| Crystal | Space group | Theory | Result |
|---|---|---|---|
| Sr2Pt2Al | Immm | r2SCAN meta-GGA | worst-axis resistivity scaling figure of merit ρ$_0$ × λ 50.1 ×10⁻¹⁶ Ω m² |
| CaIrInGa | C2/m | r2SCAN meta-GGA | worst-axis resistivity scaling figure of merit ρ$_0$ × λ 33.2 ×10⁻¹⁶ Ω m² |
| La$_5$In$_3$O | I4/mcm | r2SCAN meta-GGA | worst-axis resistivity scaling figure of merit ρ$_0$ × λ 79.2 ×10⁻¹⁶ Ω m² |
| Pt$_2$ScO$_6$ | P$\bar{3}$1m | r2SCAN meta-GGA | worst-axis resistivity scaling figure of merit ρ$_0$ × λ 42.9 ×10⁻¹⁶ Ω m²; transport spin polarization P$_t$ -100 % |
| MgCo2Al9 | P6/mmm | r2SCAN meta-GGA | worst-axis resistivity scaling figure of merit ρ$_0$ × λ 24.8 ×10⁻¹⁶ Ω m² |
| Sc5ZnIn3 | P63/mcm | r2SCAN meta-GGA | worst-axis resistivity scaling figure of merit ρ$_0$ × λ 39.3 ×10⁻¹⁶ Ω m² |
| Ba$_2$CuAu$_6$Bi | C2/m | r2SCAN meta-GGA | worst-axis resistivity scaling figure of merit ρ$_0$ × λ 52.5 ×10⁻¹⁶ Ω m² |
| La2Pd3AgSi4 | P-4m2 | r2SCAN meta-GGA | worst-axis resistivity scaling figure of merit ρ$_0$ × λ 23.5 ×10⁻¹⁶ Ω m² |
| VNiPt4 | C2/m | r2SCAN meta-GGA | worst-axis resistivity scaling figure of merit ρ$_0$ × λ 11.3 ×10⁻¹⁶ Ω m²; transport spin polarization P$_t$ 7 % |
| Ba$_3$CoC$_4$ | C2/m | r2SCAN meta-GGA | worst-axis resistivity scaling figure of merit ρ$_0$ × λ 86.4 ×10⁻¹⁶ Ω m² |
| CoIr$_2$ | Cm | r2SCAN meta-GGA | worst-axis resistivity scaling figure of merit ρ$_0$ × λ 10.6 ×10⁻¹⁶ Ω m²; transport spin polarization P$_t$ -4 % |
| La$_3$Pt$_2$Ga$_9$ | Immm | r2SCAN meta-GGA | worst-axis resistivity scaling figure of merit ρ$_0$ × λ 37.1 ×10⁻¹⁶ Ω m² |
| Sr$_2$Pd$_3$BiSb$_4$ | P$\bar{4}$m2 | r2SCAN+rVV10 | worst-axis resistivity scaling figure of merit ρ$_0$ × λ 53.7 ×10⁻¹⁶ Ω m² |
| Y$_3$Sc$_3$CuTe$_2$ | P$\bar{6}$2m | r2SCAN meta-GGA | worst-axis resistivity scaling figure of merit ρ$_0$ × λ 55.7 ×10⁻¹⁶ Ω m² |
| AcPt$_3$Zn$_2$ | P6/mmm | r2SCAN meta-GGA | worst-axis resistivity scaling figure of merit ρ$_0$ × λ 23.4 ×10⁻¹⁶ Ω m² |
| SrLaPd$_4$In$_2$ | P$\bar{6}$m2 | r2SCAN meta-GGA | worst-axis resistivity scaling figure of merit ρ$_0$ × λ 29.4 ×10⁻¹⁶ Ω m² |
| Pt$_3$AgGa$_2$ | P4/mmm | r2SCAN meta-GGA | worst-axis resistivity scaling figure of merit ρ$_0$ × λ 13.5 ×10⁻¹⁶ Ω m² |
| Sr$_2$CaPt$_2$ | P4/mbm | r2SCAN meta-GGA | worst-axis resistivity scaling figure of merit ρ$_0$ × λ 84.0 ×10⁻¹⁶ Ω m² |
| Sr3Pd8Cu | R3m | r2SCAN meta-GGA | worst-axis resistivity scaling figure of merit ρ$_0$ × λ 24.7 ×10⁻¹⁶ Ω m² |
| Ca3Pd5Zn6 | Pmmn | r2SCAN meta-GGA | worst-axis resistivity scaling figure of merit ρ$_0$ × λ 24.3 ×10⁻¹⁶ Ω m² |
| ordered ZnIn$_{0.5}$Ga$_{2.5}$ | Immm | r2SCAN meta-GGA | worst-axis resistivity scaling figure of merit ρ$_0$ × λ 12.4 ×10⁻¹⁶ Ω m² |
| LaGdTl$_6$ | P4/mmm | r2SCAN meta-GGA | worst-axis resistivity scaling figure of merit ρ$_0$ × λ 17.2 ×10⁻¹⁶ Ω m² |